Simulation summary

- Pd5Ge [C2/m]: r2SCAN E_hull 0.0 meV atom⁻¹, cohesive energy of the solid 4.37 eV per atom, density of states at the Fermi level 0.48 per eV per atom, Sommerfeld parameter γ from the bare DOS at EF 6.84 mJ/(mol K²), density 11.2 g/cm3
- La2RuRh3As4 [P-4m2]: r2SCAN E_hull 0.0 meV atom⁻¹, cohesive energy of the solid 5.22 eV per atom, density of states at the Fermi level 0.42 per eV per atom, Sommerfeld parameter γ from the bare DOS at EF 9.8 mJ/(mol K²), density 8.85 g/cm3
- Sr2GaSn2 [#12]: r2SCAN E_hull 68 meV atom⁻¹, cohesive energy of the solid 3.22 eV per atom, density of states at the Fermi level 0.24 per eV per atom, Sommerfeld parameter γ from the bare DOS at EF 2.85 mJ/(mol K²), density 5.28 g/cm3, energy of formation including the spin-orbit interaction -0.633 eV per atom
- BaAgGaGe2 [#119]: r2SCAN E_hull 45 meV atom⁻¹, cohesive energy of the solid 3.49 eV per atom, density of states at the Fermi level 0.20 per eV per atom, Sommerfeld parameter γ from the bare DOS at EF 2.30 mJ/(mol K²), density 6.68 g/cm3
- BaMg12Au6 [#166]: r2SCAN E_hull 33 meV atom⁻¹, cohesive energy of the solid 2.75 eV per atom, density of states at the Fermi level 0.38 per eV per atom, Sommerfeld parameter γ from the bare DOS at EF 17.1 mJ/(mol K²), density 6.28 g/cm3, energy of formation including the spin-orbit interaction -0.501 eV per atom
- TiMoGaC [#164]: r2SCAN E_hull 68 meV atom⁻¹, cohesive energy of the solid 5.71 eV per atom, density of states at the Fermi level 0.27 per eV per atom, Sommerfeld parameter γ from the bare DOS at EF 2.56 mJ/(mol K²), density 7.00 g/cm3
- MgPdPtAl [#216]: r2SCAN E_hull 0.0 meV atom⁻¹, cohesive energy of the solid 4.70 eV per atom, density of states at the Fermi level 0.35 per eV per atom, Sommerfeld parameter γ from the bare DOS at EF 3.32 mJ/(mol K²), density 9.90 g/cm3, energy of formation including the spin-orbit interaction -0.914 eV per atom
- Ba2AgGe2Si [Fmmm]: r2SCAN E_hull 5 meV atom⁻¹, cohesive energy of the solid 3.81 eV per atom, density of states at the Fermi level 0.15 per eV per atom, Sommerfeld parameter γ from the bare DOS at EF 2.10 mJ/(mol K²), density 5.57 g/cm3